compound & symmetry & system & functional & remark & mean atomic volume [Å^3/atom] \\
\hline
MgMoF$_6$ & P$\bar{3}$1c & +1.6% equibiaxial strain in (0001) & CHGNet 0.3.0 (machine-learned potential) & - & 14.1 \\
Y$_2$AuS & Cmcm & - & DFT-r2SCAN & - & 22.8 \\
ThAl3C3 & P63/mmc & - & DFT-r2SCAN & - & 13.2 \\
rock-salt baria & - & r²SCAN-relaxed geometry & AFQMC & in a supercell of 8 atoms, carried to the infinite crystal by the RPA & 21.2 \\